compound & symmetry & functional & result \\
\hline
CaTaN$_2$ & R$\bar{3}$m & DFT (r2SCAN) & average volume per atom 12.0 Å³/atom \\
Th$_2$ReOs$_3$ & Cmcm & DFT (r2SCAN) & density 17.58 g/cm^3; cohesive energy per atom 7.56 eV atom⁻¹; N(E$_F$) 0.685 per eV per atom \\